First-principles data

* YNiSi3 (Cmmm, #65): r2SCAN+D3 energy of formation -0.7 eV per atom
* Ba2VO4 (P2_1/c, #14): r2SCAN+U rms displacement at 298 K (O, a) 0.121 Å, rms displacement at 298 K (O, b) 0.114 Å, rms displacement at 298 K (O, c) 0.127 Å
* CsWH2F8 (P-1, #2): r2SCAN+U energy above hull 29 meV/atom, density 3.92 g/cm³
* In3PO4 (P6_3, #173), C substitutional on O (CO), site 2b at 1/3 2/3 0.19, in the growth that favours it most: r2SCAN with HSE06 band edges (remark: further charges may be stable) formation energy with Fermi level at valence band top (charge +2) 3.67 eV, formation energy with Fermi level at valence band top (charge +1) 3.15 eV, formation energy with Fermi level at valence band top (charge 0) 2.85 eV, formation energy with Fermi level at valence band top (charge -1) 3.00 eV, formation energy with Fermi level at valence band top (charge -2) 3.81 eV